First-principles data

C4H10N2S4 (P2_1/c), applied [010]–[001] shear of +4.5%; r2SCAN+D4; mean electron mass: 1.33 electron masses
Ca3O8Ta2 (C2/c); r²SCAN; mean electron mass: 5.40 electron masses
F2HTl (R-3m); GGA-PBEsol; mean electron mass: 0.59 electron masses
Hg2Mg3O6Zn (Pm); r2SCAN+D3(BJ)-ATM (remark: doubtful); mean electron mass: 0.38 electron masses
C3H8ClNO2 (P2_12_12_1); r2SCAN+rVV10; mean electron mass: 13.00 electron masses
CdF3Na (Pm-3m); MS-B86bl; mean electron mass: 0.48 electron masses
C2CaO4 (Pmna); r²SCAN; mean electron mass: 4.90 electron masses
O5PdRaY2 (P4/mbm); r²SCAN; mean electron mass: 3.70 electron masses
Cu4HfSe4 (I-42m); r²SCAN; mean electron mass: 0.34 electron masses
CsKS (Pnma); GGA-PBEsol; mean electron mass: 0.29 electron masses
CuZnVO4 (Cmcm); r2SCAN+D3(BJ) (remark: doubtful); mean electron mass: 4.60 electron masses
Bi5FeO15Ti3 (P2_1); r2SCAN+U; mean electron mass: 14.00 electron masses
BaZnSn2S6 (C2/c); r2SCAN+rVV10; mean electron mass: 0.42 electron masses
GaO4V (I4_1/a); SCAN+rVV10; mean electron mass: 1.90 electron masses
LiTiPdGa (F-43m); r²SCAN; mean electron mass: 2.30 electron masses
In2Na2S3Te (C2), at the lattice parameters of Ag2In2S3Te; AM05; mean electron mass: 0.25 electron masses
C4FeK2O4 (Fddd); r²SCAN; mean electron mass: 5.80 electron masses
HfKO6TiY (F-43m), at a pressure of 2 GPa; GGA-PBEsol; mean electron mass: 0.49 electron masses
C12H14N4S2 (P-1); r2SCAN+rVV10; mean electron mass: 3.60 electron masses
CdS3Se2Zn4 (R3m); PBEsol+D3(BJ); mean electron mass: 0.13 electron masses
Cd4S2SeTe (I-4); r²SCAN; mean electron mass: 0.12 electron masses
BaMn2O24Sr7Ti6 (Amm2); r2SCAN+U; mean electron mass: 0.58 electron masses
Hg2Mg2SSeTe2 (Amm2); r²SCAN; mean electron mass: 0.11 electron masses
In4S2TeSe3 (P1); r²SCAN; mean electron mass: 0.17 electron masses